Calculated properties

We ran r2SCAN+rVV10 on FeIrBr$_6$ (P-31c) and found that its energy barrier for interlayer sliding is 1.65 meV/Å² and its energy barrier for interlayer sliding at the more resistant gap if two exist is 1.65 meV/Å².

We ran r2SCAN+D4 on Th$_2$SiCl$_2$ (P-3m1) and found that its energy barrier for interlayer sliding is 1.85 meV/Å² and its energy barrier for interlayer sliding at the more resistant gap if two exist is 1.85 meV/Å².

When SnGeTeSe (Pmc2$_1$) is calculated with optB86b-vdW, the energy barrier for interlayer sliding is 4.02 meV/Å².

When SbSiTe3 (R-3, no. 148) is calculated with r2SCAN+rVV10, the energy barrier for interlayer sliding is 1.60 meV/Å² and the energy barrier for interlayer sliding at the more resistant gap if two exist is 1.60 meV/Å².

When 2H-MoTe$_2$ is calculated with r2SCAN+rVV10, the energy barrier for interlayer sliding is 3.80 meV/Å² and the energy barrier for interlayer sliding at the more resistant gap if two exist is 3.80 meV/Å².

When BaCu (P6$_3$/mmc) is calculated with vdW-DF3-opt2, the energy barrier for interlayer sliding is 1.13 meV/Å² and the energy barrier for interlayer sliding at the more resistant gap if two exist is 1.13 meV/Å².

We ran r2SCAN+rVV10 on MnHfBr$_6$ (P-31c) and found that its energy barrier for interlayer sliding is 1.35 meV/Å² and its energy barrier for interlayer sliding at the more resistant gap if two exist is 1.35 meV/Å².

When PbSnS$_2$ (Pm) is calculated with vdW-DF3-opt2, the energy barrier for interlayer sliding is 4.25 meV/Å².

We ran rev-vdW-DF2 on YSbSe3 (R3m) and found that its energy barrier for interlayer sliding is 2.76 meV/Å².

When 1T-HfS$_2$ (P-3m1) is calculated with r2SCAN+D4, the energy barrier for interlayer sliding is 1.65 meV/Å² and the energy barrier for interlayer sliding at the more resistant gap if two exist is 1.65 meV/Å².

When CrSI (Pmmn) is calculated with r2SCAN+rVV10, the energy barrier for interlayer sliding is 4.67 meV/Å².